First-principles data

Formula, Symmetry, Method, Mean bond length at the Ta site for 12-fold coordination [Å], Mean bond length at the W site for 12-fold coordination [Å]
Ti4TaWAl6, C2/m, r²SCAN, 2.820, 2.808